## Rb9Sc8O16 (space group P-6m2)
r2SCAN+rVV10 results
unit cell volume: 505.9 Å³
number of atoms in the cell: 33

## CdZn4Te5 (space group P3m1)
r2SCAN+rVV10 results
unit cell volume: 587.2 Å³
number of atoms in the cell: 20
volume per atom: 29.36 Å³

## FeO2 (space group P42/mnm)
revTPSS results
unit cell volume (Z = 2): 53.04 Å³

## Ta3W3Si2Ge (space group P-62m)
DFT (r2SCAN) results
unit cell volume (Z = 1): 140.3 Å³

## Ba2SrScTi2O9 (space group P-3m1)
DFT (LDA) results
unit cell volume: 187.1 Å³
number of atoms in the cell: 15

## O3-NaTiO2 (space group R-3m)
SevenNet-l3i5 (machine-learned potential) results
unit cell volume (hexagonal axes, Z = 3): 130.9 Å³
volume per atom: 10.91 Å³

## CsCaInBr2Cl4 (space group C2)
DFT (PBEsol) results
unit cell volume: 645.3 Å³
number of formula units Z: 2

## Na3CdF6 (space group R3)
DFT (PBEsol) results
unit cell volume (hexagonal axes, 30 atoms): 427.2 Å³

## Ag7Tl (space group Fm-3m)
hybrid DFT (HSE06) results
unit cell volume: 593.5 Å³
number of atoms in the cell: 32
volume per atom: 18.55 Å³

## TaMoC2 (space group P4/mmm)
DFT (PBEsol) results
unit cell volume (4 atoms): 42.33 Å³
volume per atom: 10.58 Å³

## LiVC2O6 (space group R-3)
DFT (PBEsol) results
unit cell volume (hexagonal axes, Z = 3): 273.8 Å³

## wurtzite MgTe (space group P63mc)
DFT (PBE) results
unit cell volume: 137.8 Å³
number of formula units Z: 2

## Hf3Ni4Ge4 (space group Immm)
vdW-DF3-opt1 results
unit cell volume (Z = 2): 318.6 Å³

## orthorhombic SiS2 (space group Ibam)
r2SCAN-L results
unit cell volume (12 atoms): 311.2 Å³

## NbF5 (space group C2/m)
PBE0 results
remark: it relaxed far from the starting structure
unit cell volume (48 atoms): 922.1 Å³

## C2INO (space group P-1)
rVV10 results
unit cell volume: 204.3 Å³
number of atoms in the cell: 10

## ordered AgTaSe2.5S0.5 (space group Cm)
PET-OMAD-S (machine-learned potential) results
unit cell volume (20 atoms): 402.2 Å³

## SbB5N6 (space group R32)
PBE+D3(BJ) results
unit cell volume (hexagonal axes, Z = 3): 375.6 Å³

## Pb2HgSnS4 (space group Pmm2)
DFT (r2SCAN) results
unit cell volume (8 atoms): 197.6 Å³
volume per atom: 24.69 Å³

## BaCd4Ge2 (space group P42/mnm)
DFT (r2SCAN) results
unit cell volume (14 atoms): 341.6 Å³

## W2TcAlSi5 (space group Fmm2)
DFT (r2SCAN) results
unit cell volume (Z = 4): 482.4 Å³

## Fe2Ga2S5 (space group P63/mmc)
r2SCAN+rVV10 results
remark: not the ground state
unit cell volume (18 atoms): 338.4 Å³

## AuInTeSe (space group P4mm)
SevenNet-0 (machine-learned potential) results
unit cell volume (Z = 2): 208.4 Å³

## Al4SbAs3 (space group P21)
PET-OMAD-S+D3(BJ) (machine-learned potential) results
unit cell volume (16 atoms): 342.7 Å³
volume per atom: 21.42 Å³